compound; space group; method; result
Ga₅AlSb₆; C222, orthorhombic; PET-OMat-S (machine-learned potential); "cell volume 721.4 Å³; number of atoms in the cell 24"
Mg₃Zr₂O₇; I4/mmm, tetragonal; DFT-r2SCAN; "volume of the conventional unit cell 316.6 Å³; number of formula units Z 2; volume per atom 13.19 Å³"
MgPt₅; Cmmm, orthorhombic; DFT-r2SCAN; "unit cell volume 182.4 Å³; number of atoms in the cell 12; volume per atom 15.20 Å³"
Pb₂DyTaO₆; P2₁/c, monoclinic; DFT-r2SCAN; "cell volume 585.2 Å³; number of formula units Z 4"
GaCl; Cmcm, orthorhombic; rev-vdW-DF2; unit cell volume (Z = 4) 198.5 Å³
ordered In₀.₈Al₀.₂P; Cm, monoclinic; PET-MAD-S 1.6 (machine-learned potential); "unit cell volume 491.2 Å³; number of atoms in the cell 20"
BAlN₂; P4̄m2, tetragonal; DFT-PBE; "volume of the conventional unit cell 32.76 Å³; number of formula units Z 1; volume per atom 8.189 Å³"
Ni2GeSi; Pmm2; DFT (LDA); "unit cell volume 46.69 Å³; number of formula units Z 1; volume per atom 11.67 Å³"
Mg₆Se₅Te; R3, rhombohedral; DFT (LDA); "unit cell volume (hexagonal axes, 36 atoms) 953.0 Å³; volume per atom 26.47 Å³"
InGa₂AsP₂; I4̄m2, tetragonal; PET-MAD-S 1.6 (machine-learned potential); unit cell volume (Z = 2) 274.6 Å³
Zr₅CdPb₃; P6₃/mcm, hexagonal; BEEF-vdW; "conventional cell volume (Z = 2) 419.0 Å³; volume per atom 23.28 Å³"
Ca₆SnPbO₂; Fm3̄m, cubic; MACE-MPA-0 (machine-learned potential); "volume of the unit cell 934.8 Å³; number of atoms in the cell 40"
La₂YScO₆; R3, rhombohedral; DFT-PBEsol; unit cell volume (hexagonal axes, 30 atoms) 445.1 Å³
Ge₆TeSe₅; Cm, monoclinic; DFT-r2SCAN; "cell volume 589.7 Å³; number of atoms in the cell 24; volume per atom 24.57 Å³"
K3CuS2; R-3c; HSEsol; conventional cell volume (hexagonal axes, 36 atoms) 1070 Å³
SbI₃F₈; P1̄, triclinic; DFT (LDA); unit cell volume (Z = 1) 207.3 Å³
V₃C; Pmmn, orthorhombic; DFT-r2SCAN; "unit cell volume 92.16 Å³; number of atoms in the cell 8"
apatite Ca₅(PO₄)₃F; -; DFT-r2SCAN; volume of the conventional unit cell (42 atoms) 521.6 Å³
Mg₄CuGa; I422, tetragonal; DFT-PBEsol; "volume of the unit cell (12 atoms) 225.1 Å³; volume per atom 18.76 Å³"
C15 Laves phase BaPt₂; -; PET-OMAD-S (machine-learned potential); volume of the unit cell (Z = 8) 494.8 Å³
ZnBe₂Br₆; Pmm2, orthorhombic; rev-vdW-DF2; unit cell volume (Z = 1) 229.5 Å³
GaAlPBi; Pmm2, orthorhombic; rev-vdW-DF2; "cell volume 105.8 Å³; number of atoms in the cell 4; volume per atom 26.45 Å³"
CsLi₂AsBr₆; R3̄, rhombohedral; PET-OMat-S (machine-learned potential); "volume of the conventional unit cell (hexagonal axes) 1063 Å³; number of formula units Z 3; volume per atom 35.43 Å³"
C36 MgZn₂; P6₃/mmc, hexagonal; DFT-r2SCAN; "unit cell volume 384.0 Å³; number of formula units Z 8"
Pd₃S; Cmcm, orthorhombic; HISS; cell volume V (Z = 4) 249.6 Å³
SrCaF₄; Imma, orthorhombic; PET-MAD-S 1.6 (machine-learned potential); "unit cell volume 713.0 Å³; number of formula units Z 8"
CaGa₂WTe₆; P1, triclinic; DFT-r2SCAN; "conventional cell volume 2752 Å³; number of formula units Z 8"
Gd₂CBr₂; P3̄m1, trigonal; PBE+D3; "volume of the conventional unit cell 120.3 Å³; number of formula units Z 1"
BaSrAl₄S₄Se₄; C222, orthorhombic; DFT-PBEsol; "unit cell volume 714.4 Å³; number of formula units Z 2"
TaO(AsO₄); Pnma, orthorhombic; DFT-r2SCAN; "unit cell volume 384.2 Å³; number of formula units Z 4"
CaY₄N₄; P2₁/m, monoclinic; DFT-r2SCAN; "cell volume 302.6 Å³; number of formula units Z 2"
Tl₂Cu₃InTe₄; P4₂/mcm, tetragonal; DFT-PBEsol; "conventional cell volume 509.2 Å³; number of atoms in the cell 20"